DFT results

VNi3 [Pmmn] / PET-OMat-S (machine-learned potential) / unit-cell volume (Z = 2) 89.24 Å³
BaNb5O8 [P4/m, tetragonal] / r2SCAN / unit-cell volume 180.7 Å³ / number of atoms in the cell 14 / volume per atom 12.91 Å³
MnFe3 [P4/mmm] / PBEsol / unit-cell volume (4 atoms) 43.04 Å³
Ga2PSb [Cm] / r²SCAN+rVV10 / unit-cell volume 575.0 Å³ / number of formula units Z 6
Hf2Ti2CN3 [Pmm2] / PBEsol / unit-cell volume 84.90 Å³ / number of atoms in the cell 8
YMn2B6 [Immm] / r2SCAN / unit-cell volume 163.8 Å³ / number of formula units Z 2
Rb2ZnO2 [Ibam] / SevenNet-0 (machine-learned potential) / unit-cell volume (Z = 4) 395.8 Å³
Th2Ge [I4/mcm, tetragonal] / r²SCAN+rVV10 / unit-cell volume 331.3 Å³ / number of formula units Z 4
Co2PtCu4 [Imm2, orthorhombic] / SevenNet-l3i5 (machine-learned potential) / unit-cell volume (Z = 2) 170.4 Å³
MoNi2P3 [P-3m1, trigonal] / r2SCAN / unit-cell volume 156.4 Å³ / number of atoms in the cell 12
BaSbO3 [R-3] / HISS / unit-cell volume (hexagonal axes) 448.8 Å³ / number of atoms in the cell 30
Cd2SiGePAs3 [P1, triclinic] / r²SCAN+D3(BJ)-ATM / unit-cell volume 188.6 Å³ / number of formula units Z 1
Pb5Ge2Si3 [Imm2, orthorhombic] / PET-MAD-S 1.6 (machine-learned potential) (remark: doubtful: it relaxed to a cell whose proportions differ from the given one's by over 8%) / unit-cell volume 608.6 Å³ / number of formula units Z 2 / volume per atom 30.43 Å³
wurtzite CdSe [P63mc] / r²SCAN+SOC / unit-cell volume (Z = 2) 115.4 Å³ / volume per atom 28.84 Å³
SrCaSn2O6 [Fm-3m] / rigid-ion Morse (force field) / unit-cell volume (40 atoms) 528.3 Å³
BiAuHfTe4 [Cc, monoclinic] / r²SCAN+rVV10 / unit-cell volume (28 atoms) 896.3 Å³
CaInI3 [R3m, rhombohedral] / vdW-DF3-opt1 / unit-cell volume (hexagonal axes, 15 atoms) 674.9 Å³
KIrS2 [R-3m] / PBEsol / unit-cell volume (hexagonal axes, 12 atoms) 233.3 Å³
BiSbTeSe2 [R3m] / r²SCAN+rVV10 / unit-cell volume (hexagonal axes, Z = 3) 451.6 Å³ / volume per atom 30.11 Å³
Ca3MnN3 [Cmcm, orthorhombic] / r2SCAN / unit-cell volume 425.6 Å³ / number of atoms in the cell 28 / volume per atom 15.20 Å³
BeMg4Se5 [I-4, tetragonal] / MACE-MPA-0 (machine-learned potential) / unit-cell volume (20 atoms) 499.5 Å³ / volume per atom 24.97 Å³
LaRu3Ge2 [P6/mmm, hexagonal] / PET-OMAD-S (machine-learned potential) / unit-cell volume (6 atoms) 102.8 Å³
AgAlTe2 (silver aluminum telluride) [Amm2, orthorhombic] / SevenNet-l3i5 (machine-learned potential) / unit-cell volume 1021 Å³ / number of atoms in the cell 32
Sc2NiAg [P4/mmm, tetragonal] / SevenNet-0 (machine-learned potential) / unit-cell volume (4 atoms) 72.87 Å³
Pt5Pd7 [Cm, monoclinic] / SevenNet-0 (machine-learned potential) / unit-cell volume 372.9 Å³ / number of formula units Z 2 / volume per atom 15.54 Å³
Zn3SSe2 [I-4m2, tetragonal] / MACE-MPA-0 (machine-learned potential) / unit-cell volume 270.3 Å³ / number of formula units Z 2
EuSc3S6 [P2_1/m, monoclinic] / r2SCAN / unit-cell volume 415.6 Å³ / number of atoms in the cell 20
PdVS2 [P6_3/mmc, hexagonal] / r2SCAN / unit-cell volume (Z = 2) 127.3 Å³
AuSb [Cmcm] / PBEsol / unit-cell volume (8 atoms) 194.1 Å³
GaAlNP [Pmm2, orthorhombic] / r2SCAN / unit-cell volume (Z = 1) 60.50 Å³
K2CdGeSe4 [I-4, tetragonal] / PET-MAD-S 1.6 (machine-learned potential) / unit-cell volume (Z = 2) 491.1 Å³
Pb2HfZrO6 [P4/mmm, tetragonal] / SevenNet-0 (machine-learned potential) / unit-cell volume 146.3 Å³ / number of formula units Z 1 / volume per atom 14.63 Å³